{"formula": "NiIn2SnTe", "sg": "P4/mmm", "case": "119Sn Mössbauer spectrum", "xc": "r2SCAN+rVV10", "δ(Sn) relative to CaSnO₃ or SnO₂ [mm/s]": 2.73, "quadrupole splitting (QS) at the Sn site [mm/s]": 4.04, "Vzz at the Sn nucleus [×10²¹ V/m²]": -48.8, "(Vxx − Vyy)/Vzz at the Sn site": 0.00}
{"formula": "Ag8 In1 Sn2", "sg": "C2/m", "case": "119Sn Mössbauer spectrum", "xc": "DFT (r2SCAN)", "δ(Sn) relative to CaSnO₃ or SnO₂ [mm/s]": 2.16, "quadrupole splitting (QS) at the Sn site [mm/s]": -1.60, "Vzz at the Sn nucleus [×10²¹ V/m²]": 19.3, "(Vxx − Vyy)/Vzz at the Sn site": 0.16}
{"formula": "O6 Sn1 Sr2 Ti1", "sg": "C2/m", "case": "119Sn Mössbauer spectrum", "xc": "DFT (r2SCAN)", "δ(Sn) relative to CaSnO₃ or SnO₂ [mm/s]": 0.03, "quadrupole splitting (QS) at the Sn site [mm/s]": -0.05, "Vzz at the Sn nucleus [×10²¹ V/m²]": 0.63, "(Vxx − Vyy)/Vzz at the Sn site": 0.43}
{"formula": "Bi3 Pt1 Sn1", "sg": "C2/m", "case": "119Sn Mössbauer spectrum", "xc": "r2SCAN+rVV10", "δ(Sn) relative to CaSnO₃ or SnO₂ [mm/s]": 2.61, "quadrupole splitting (QS) at the Sn site [mm/s]": -1.90, "Vzz at the Sn nucleus [×10²¹ V/m²]": 22.9, "(Vxx − Vyy)/Vzz at the Sn site": 0.05}
{"formula": "Sr2Ir2Sn", "sg": "C2/c", "case": "119Sn Mössbauer spectrum", "xc": "DFT (r2SCAN)", "δ(Sn) relative to CaSnO₃ or SnO₂ [mm/s]": 1.72, "quadrupole splitting (QS) at the Sn site [mm/s]": 1.26, "Vzz at the Sn nucleus [×10²¹ V/m²]": -15.1, "(Vxx − Vyy)/Vzz at the Sn site": 0.21}
{"formula": "Ba3 Sn2 Zn2", "sg": "C2/m", "case": "119Sn Mössbauer spectrum", "xc": "DFT (r2SCAN)", "δ(Sn) relative to CaSnO₃ or SnO₂ [mm/s]": 2.02, "quadrupole splitting (QS) at the Sn site [mm/s]": -1.62, "Vzz at the Sn nucleus [×10²¹ V/m²]": 18.7, "(Vxx − Vyy)/Vzz at the Sn site": 0.53}
{"formula": "Ag1 La1 Mg1 Sn2", "sg": "I-4m2", "case": "119Sn Mössbauer spectrum", "xc": "DFT (r2SCAN)", "δ(Sn) relative to CaSnO₃ or SnO₂ [mm/s]": 1.85, "quadrupole splitting (QS) at the Sn site [mm/s]": -1.28, "Vzz at the Sn nucleus [×10²¹ V/m²]": 14.6, "(Vxx − Vyy)/Vzz at the Sn site": 0.57}
{"formula": "LaNiRhSnP", "sg": "P4/nmm", "case": "119Sn Mössbauer spectrum", "xc": "DFT (r2SCAN)", "δ(Sn) relative to CaSnO₃ or SnO₂ [mm/s]": 1.66, "quadrupole splitting (QS) at the Sn site [mm/s]": 1.34, "Vzz at the Sn nucleus [×10²¹ V/m²]": -16.2, "(Vxx − Vyy)/Vzz at the Sn site": 0.00}
{"formula": "La3 Pt4 Sn4", "sg": "Immm", "case": "119Sn Mössbauer spectrum", "xc": "DFT (r2SCAN)", "δ(Sn) relative to CaSnO₃ or SnO₂ [mm/s]": 1.77, "quadrupole splitting (QS) at the Sn site [mm/s]": -0.73, "Vzz at the Sn nucleus [×10²¹ V/m²]": 8.69, "(Vxx − Vyy)/Vzz at the Sn site": 0.33}
{"formula": "Br6 Pb1 Sn1 Sr1", "sg": "P4₂nm", "case": "119Sn Mössbauer spectrum", "xc": "r2SCAN+rVV10", "δ(Sn) relative to CaSnO₃ or SnO₂ [mm/s]": 4.24, "quadrupole splitting (QS) at the Sn site [mm/s]": 0.16, "Vzz at the Sn nucleus [×10²¹ V/m²]": -1.83, "(Vxx − Vyy)/Vzz at the Sn site": 0.38}
{"formula": "As3 Ni4 Sn1 Sr2", "sg": "P-4m2", "case": "119Sn Mössbauer spectrum", "xc": "DFT (r2SCAN)", "δ(Sn) relative to CaSnO₃ or SnO₂ [mm/s]": 1.96, "quadrupole splitting (QS) at the Sn site [mm/s]": 1.87, "Vzz at the Sn nucleus [×10²¹ V/m²]": -22.5, "(Vxx − Vyy)/Vzz at the Sn site": 0.00}
{"formula": "In1 Pd1 Sn1", "sg": "F-43m", "case": "119Sn Mössbauer spectrum", "xc": "DFT (r2SCAN)", "δ(Sn) relative to CaSnO₃ or SnO₂ [mm/s]": 2.05, "quadrupole splitting (QS) at the Sn site [mm/s]": 0.00}
{"formula": "Ag1 Mg14 Sn1", "sg": "P4/mmm", "case": "119Sn Mössbauer spectrum", "xc": "DFT (r2SCAN)", "δ(Sn) relative to CaSnO₃ or SnO₂ [mm/s]": 2.16}
{"formula": "Ga2 Sn1 Ta5", "sg": "Fmmm", "case": "119Sn Mössbauer spectrum", "xc": "DFT (r2SCAN)", "δ(Sn) relative to CaSnO₃ or SnO₂ [mm/s]": 1.45, "quadrupole splitting (QS) at the Sn site [mm/s]": -0.84, "Vzz at the Sn nucleus [×10²¹ V/m²]": 10.1, "(Vxx − Vyy)/Vzz at the Sn site": 0.20}
{"formula": "S2 Sc6 Se3 Sn1", "sg": "C2/m", "case": "119Sn Mössbauer spectrum", "xc": "DFT (r2SCAN)", "δ(Sn) relative to CaSnO₃ or SnO₂ [mm/s]": 1.95, "quadrupole splitting (QS) at the Sn site [mm/s]": 0.47, "Vzz at the Sn nucleus [×10²¹ V/m²]": -5.08, "(Vxx − Vyy)/Vzz at the Sn site": 0.86}
{"formula": "Ca1 Sn4 Sr1", "sg": "F-43m", "case": "119Sn Mössbauer spectrum", "xc": "DFT (r2SCAN)", "δ(Sn) relative to CaSnO₃ or SnO₂ [mm/s]": 2.46, "quadrupole splitting (QS) at the Sn site [mm/s]": -0.78, "Vzz at the Sn nucleus [×10²¹ V/m²]": 9.43, "(Vxx − Vyy)/Vzz at the Sn site": 0.00}
{"formula": "Ba2Zn4In3Sn", "sg": "P-4m2", "case": "119Sn Mössbauer spectrum", "xc": "DFT (r2SCAN)", "δ(Sn) relative to CaSnO₃ or SnO₂ [mm/s]": 2.18, "quadrupole splitting (QS) at the Sn site [mm/s]": 1.19, "Vzz at the Sn nucleus [×10²¹ V/m²]": -14.4, "(Vxx − Vyy)/Vzz at the Sn site": 0.00}
{"formula": "Mg2Ag6Sn", "sg": "C2/m", "case": "119Sn Mössbauer spectrum", "xc": "DFT (r2SCAN)", "δ(Sn) relative to CaSnO₃ or SnO₂ [mm/s]": 1.99, "quadrupole splitting (QS) at the Sn site [mm/s]": -0.59, "Vzz at the Sn nucleus [×10²¹ V/m²]": 6.86, "(Vxx − Vyy)/Vzz at the Sn site": 0.44}
{"formula": "Mg15Sn", "sg": "P-6m2", "case": "119Sn Mössbauer spectrum", "xc": "DFT (r2SCAN)", "δ(Sn) relative to CaSnO₃ or SnO₂ [mm/s]": 2.28, "quadrupole splitting (QS) at the Sn site [mm/s]": -0.28, "Vzz at the Sn nucleus [×10²¹ V/m²]": 3.32, "(Vxx − Vyy)/Vzz at the Sn site": 0.00}
{"formula": "Co1 Pu1 Sn1", "sg": "P-62m", "case": "119Sn Mössbauer spectrum", "xc": "DFT (r2SCAN)", "δ(Sn) relative to CaSnO₃ or SnO₂ [mm/s]": 1.72, "quadrupole splitting (QS) at the Sn site [mm/s]": -0.55, "Vzz at the Sn nucleus [×10²¹ V/m²]": 6.35, "(Vxx − Vyy)/Vzz at the Sn site": 0.51}
{"formula": "Hf2Pd2Sn", "sg": "P4/mbm", "case": "119Sn Mössbauer spectrum", "xc": "DFT (r2SCAN)", "δ(Sn) relative to CaSnO₃ or SnO₂ [mm/s]": 1.57, "quadrupole splitting (QS) at the Sn site [mm/s]": -0.62, "Vzz at the Sn nucleus [×10²¹ V/m²]": 7.42, "(Vxx − Vyy)/Vzz at the Sn site": 0.00}
{"formula": "Cl8 Cr1 K1 Sn2", "sg": "P-1", "case": "119Sn Mössbauer spectrum", "xc": "r2SCAN+rVV10", "δ(Sn) relative to CaSnO₃ or SnO₂ [mm/s]": 4.01, "quadrupole splitting (QS) at the Sn site [mm/s]": 0.74, "Vzz at the Sn nucleus [×10²¹ V/m²]": -8.89, "(Vxx − Vyy)/Vzz at the Sn site": 0.24}
{"formula": "In4 Mg3 Sn1", "sg": "C2/m", "case": "119Sn Mössbauer spectrum", "xc": "DFT (r2SCAN)", "δ(Sn) relative to CaSnO₃ or SnO₂ [mm/s]": 2.46, "quadrupole splitting (QS) at the Sn site [mm/s]": 0.77, "Vzz at the Sn nucleus [×10²¹ V/m²]": -9.23, "(Vxx − Vyy)/Vzz at the Sn site": 0.07}
{"formula": "MgCdSnO4", "sg": "Imma", "case": "119Sn Mössbauer spectrum", "xc": "DFT (r2SCAN)", "δ(Sn) relative to CaSnO₃ or SnO₂ [mm/s]": 0.25, "quadrupole splitting (QS) at the Sn site [mm/s]": 1.04, "Vzz at the Sn nucleus [×10²¹ V/m²]": -11.6, "(Vxx − Vyy)/Vzz at the Sn site": 0.69}